Calculated properties

Calculations on trigonal SnSi3 [P3m1, No. 156] with WC yield a volume of the unit cell of 94.72 Å³ and a number of formula units Z of 1.
Calculations on orthorhombic Hf2VTiN4 [Cmmm, No. 65] with PET-OMat-S (machine-learned potential) yield a volume of the unit cell (Z = 2) of 170.5 Å³.
Calculations on HfAuCu [P4/nmm] with DFT (r2SCAN) yield a volume of the unit cell of 100.5 Å³ and a number of atoms in the cell of 6.
Calculations on LiCuIrO4 [Imma] with DFT (r2SCAN) yield a volume of the unit cell (Z = 4) of 308.3 Å³ and a volume per atom of 11.01 Å³.
With PET-MAD-S 1.6 (machine-learned potential), we obtain for rhombohedral V4Ta [R-3m, No. 166] a volume of the unit cell (hexagonal axes, 15 atoms) of 218.3 Å³.
Calculations on rhombohedral Ca3YRhO6 [R-3c, No. 167] with DFT (r2SCAN) yield a volume of the unit cell (hexagonal axes) of 837.5 Å³ and a number of atoms in the cell of 66.
Calculations on Y2HfZn3 [C2/m] with DFT (PBEsol) yield a volume of the unit cell (Z = 2) of 241.7 Å³.
Calculations on tetragonal MgAl2S4 [P4_122, No. 91] with r2SCAN+rVV10 yield a volume of the unit cell of 515.2 Å³, a number of formula units Z of 4 and a volume per atom of 18.40 Å³.
With DFT (r2SCAN), we obtain for rhombohedral RaThBr6 [R-3, No. 148] a volume of the unit cell (hexagonal axes, 24 atoms) of 851.8 Å³ and a volume per atom of 35.49 Å³.
Calculations on Hf2CS MAX phase [P6_3/mmc, No. 194] with DFT (r2SCAN) yield a volume of the unit cell of 118.8 Å³, a number of atoms in the cell of 8 and a volume per atom of 14.85 Å³.
With DFT (LDA), we obtain for tetragonal Co2ZrSi2 [I4/mmm, No. 139] a volume of the unit cell (10 atoms) of 128.9 Å³.
Calculations on monoclinic SbAs3Se6 [P2_1/m, No. 11] with rev-vdW-DF2 yield a volume of the unit cell (20 atoms) of 506.0 Å³.
Calculations on orthorhombic Y2O3 [Pccn, No. 56] with SevenNet-l3i5 (machine-learned potential) yield a volume of the unit cell of 302.9 Å³ and a number of formula units Z of 4.
Calculations on tetragonal CaLaPdH5 [I4mm, No. 107] with DFT (r2SCAN) yield a volume of the unit cell of 188.6 Å³ and a number of atoms in the cell of 16.
With DFT (r2SCAN), we obtain for orthorhombic Al5PSb4 [Imm2, No. 44] a volume of the unit cell of 548.6 Å³, a number of formula units Z of 2 and a volume per atom of 27.43 Å³.
Calculations on orthorhombic Sn2SbSe2I3 [Cmc2_1, No. 36] with r2SCAN+rVV10 yield a volume of the unit cell of 1060 Å³, a number of atoms in the cell of 32 and a volume per atom of 33.13 Å³.
Calculations on rhombohedral YAlF6 [R-3, No. 148] with DFT (r2SCAN) yield a volume of the unit cell (hexagonal axes, Z = 3) of 351.6 Å³.
Calculations on WCrO6 [Cmm2] with DFT (PBE) yield a volume of the unit cell (Z = 4) of 436.0 Å³ and a volume per atom of 13.62 Å³.
Calculations on monoclinic Be10Se11 [C2/m, No. 12] with r2SCAN+rVV10 yield a volume of the unit cell (84 atoms) of 1492 Å³ and a volume per atom of 17.76 Å³.
Calculations on tetragonal TiCoRhAl [I-4m2, No. 119] with MACE-MPA-0 (machine-learned potential) yield a volume of the unit cell of 107.6 Å³, a number of formula units Z of 2 and a volume per atom of 13.45 Å³.
Calculations on L12 ScRh3 with sX-LDA yield a volume of the unit cell (Z = 1) of 57.20 Å³.
With DFT (r2SCAN), we obtain for orthorhombic CaF2 [Pnma, No. 62] a volume of the unit cell of 147.2 Å³, a number of formula units Z of 4 and a volume per atom of 12.27 Å³.
With GFN1-xTB (tight binding), we obtain for Al4NAs3 [I-42m] a volume of the unit cell of 298.1 Å³, a number of formula units Z of 2 and a volume per atom of 18.63 Å³.
Calculations on tetragonal TlCuTiN2 [P-4m2, No. 115] with DFT (PBEsol) yield a volume of the unit cell of 80.15 Å³ and a number of formula units Z of 1.
Calculations on orthorhombic SrZn2O3 [Immm, No. 71] with DFT (r2SCAN) yield a volume of the unit cell (12 atoms) of 148.6 Å³.
With DFT (r2SCAN), we obtain for Y3Ni4Be2B6 [Pmmm] a volume of the unit cell (15 atoms) of 164.1 Å³.
Calculations on orthorhombic Pb3TiZr2O9 [Cmmm, No. 65] with MACE-MPA-0 (machine-learned potential) yield a volume of the unit cell (Z = 2) of 427.4 Å³.
Calculations on tetragonal TiMoCo3Al3 [P-4m2, No. 115] with PET-OMat-S (machine-learned potential) yield a volume of the unit cell of 105.1 Å³ and a number of formula units Z of 1.
Calculations on orthorhombic ZrNiGeSi [Pmn2_1, No. 31] with hybrid DFT (HSE06) yield a volume of the unit cell (Z = 2) of 119.8 Å³.
Calculations on triclinic IBrCl2 [P-1, No. 2] with r2SCAN+D4 yield a volume of the unit cell of 255.6 Å³ and a number of atoms in the cell of 8.
Calculations on hexagonal WN [P6_3mc, No. 186] with DFT (PBE) yield a volume of the unit cell of 47.04 Å³ and a number of formula units Z of 2.
With HSE03, we obtain for HfRhP [Pnma] a volume of the unit cell of 178.5 Å³, a number of atoms in the cell of 12 and a volume per atom of 14.87 Å³.